Computed values

| formula | symmetry | system | experiment | method | remark | result |
|---|---|---|---|---|---|---|
| rhombohedral Y₃RuZn₈ | R3m, #160 | - | - | r2SCAN meta-GGA | - | volume 17.3 Å3/atom |
| Bi2Te3 | Fmm2 | - | Bi2Te3 (R-3m): hole mass 0.09 m_e (in the basal plane, cyclotron mass, B parallel to c), hole mass 0.2 m_e (300 K) | r²SCAN+rVV10 | - | effective hole mass parallel to a 0.24 m_0; mh* along b 0.36 m_0; hole effective mass along the c axis 0.75 m_0 |
| trigonal Zr₂S₃ | P3̄1c, #163 | - | - | HSE06 hybrid DFT | - | theoretical band gap 0.00 eV |
| monoclinic C₆H₄N₁₀S₂Zn | C2/c, #15 | CB electrons | - | HSE06 with spin–orbit coupling | - | largest ratio of power factor to scattering time at room temperature 4.0 ×10¹⁰ W/(m K² s); largest ratio of power factor to scattering time at 600 K 5.6 ×10¹⁰ W/(m K² s); largest ratio of power factor to scattering time at 900 K 5.0 ×10¹⁰ W/(m K² s) |
| tetragonal Bi₂CoFeO₆ | P4mm, #99 | - | - | r²SCAN+U shifted to the HSE06 gap | - | n(E ⊥ c) at 589 nm 2.49; refractive index for 589 nm light polarised parallel to the c-axis 2.51 |
| USe2Br2 | C2/m | - | - | HSE06 hybrid DFT | - | theoretical smallest direct gap 2.31 eV |
| triclinic Ti₄Ta₄CrMo | P1̄, #2 | -1.2% biaxial strain parallel to (001) | - | PET-MAD-S 1.6 (machine-learned potential) | - | volume 16.6 Å3/atom |
| hexagonal Sc₅Pb₃ | P6₃/mcm, #193 | - | - | r2SCAN meta-GGA | - | reflectivity (450 nm) 46 %; reflectivity (550 nm) 48 %; reflectivity (633 nm) 52 %; reflectivity (650 nm) 53 % |
| rhombohedral lithium hexafluorotantalate | R3̄, #148 | substitutional S impurity at the F site | - | HSE06 hybrid DFT | further charges may be stable | (3+/1+) charge transition level above the VBM 3.51 eV; (3+/1+) charge transition level below the CBM 5.10 eV; (1+/0) charge transition level above the VBM 4.23 eV; (1+/0) charge transition level below the CBM 4.39 eV; (0/1-) charge transition level above the VBM 5.66 eV; (0/1-) charge transition level below the CBM 2.95 eV |
| monoclinic Hf₄PdPt₃ | Pm, #6 | - | - | r2SCAN meta-GGA | - | total DOS at the Fermi energy calculated with SOC 0.47 per eV per atom |
| orthorhombic WMoS₄ | Pmmn, #59 | - | - | r²SCAN+rVV10 | - | volume 18.3 Å3/atom |
| tetragonal MoPt₂Ag (110) surface | P4/mmm, #123 | 3.9 Å slab | - | HSE06 hybrid DFT | - | theoretical band gap 0.00 eV |